Within PET-OMAD-S (machine-learned potential), Pb₄TeSe₃ in Pm3̄m, cubic is found to have a unit cell volume (8 atoms) of 238.8 Å³ and a volume per atom of 29.85 Å³.